Computed values

TiNiCuSi2 (I-4m2) by BLYP → cell volume V 140.1 Å³, number of formula units Z 2, volume per atom 14.01 Å³
rhombohedral RhPbF6 (R-3) by SevenNet-l3i5 (machine-learned potential) → volume of the unit cell (hexagonal axes, Z = 3) 398.0 Å³